Calculated properties

- CaTmAgTe3 (space group P2_1/m): r2SCAN+rVV10 unit cell volume (Z = 2) 348.8 Å³
- Cd2MnS3 (space group Imm2): GGA-PBEsol volume of the conventional unit cell (12 atoms) 279.2 Å³
- ScNiC2 (space group P4/nmm): r2SCAN+rVV10 volume of the conventional unit cell (Z = 2) 81.00 Å³
- Ni8Zn (space group I4/mmm): r2SCAN meta-GGA volume of the unit cell 192.8 Å³, number of formula units Z 2
- VPt9Sn2 (space group P4/mmm): r2SCAN meta-GGA volume of the conventional unit cell 189.7 Å³, number of formula units Z 1
- V2SSe2Te (space group P3m1): DFT-LDA (remark: doubtful) volume of the unit cell (6 atoms) 113.7 Å³
- Fe2Mo3O8 (space group P6_3mc): r2SCAN+rVV10 unit-cell volume 283.1 Å³, number of atoms in the cell 26
- ZnInGaTeS3 (space group P1): r2SCAN+D3(BJ) volume of the unit cell (Z = 1) 171.2 Å³
- Zr3Sn3N8 (space group R-3m): GGA-PBEsol unit cell volume (hexagonal axes) 562.2 Å³, number of formula units Z 3, volume per atom 13.39 Å³
- BaAcO2Br (space group I4mm): BEEF-vdW volume of the unit cell 266.3 Å³, number of formula units Z 2
- In3O2F5 (space group Pnma): r2SCAN meta-GGA conventional cell volume (40 atoms) 467.2 Å³
- HfSeS (space group I4/m): r2SCAN+rVV10 unit-cell volume (Z = 8) 638.6 Å³, volume per atom 26.61 Å³
- K2SnSi3O9 (space group R3): r2SCAN meta-GGA conventional cell volume (hexagonal axes, Z = 6) 1327 Å³
- Ta2WOs5B2 (space group P4/mbm): GGA-PBE volume of the unit cell 271.6 Å³, number of atoms in the cell 20
- Bi2TeSe (space group P3m1): PET-MAD-S 1.6+D3(BJ) (machine-learned potential) conventional cell volume 386.9 Å³, number of atoms in the cell 12
- ScPtSn (space group P-62m): r2SCAN meta-GGA unit cell volume 176.3 Å³, number of formula units Z 3, volume per atom 19.59 Å³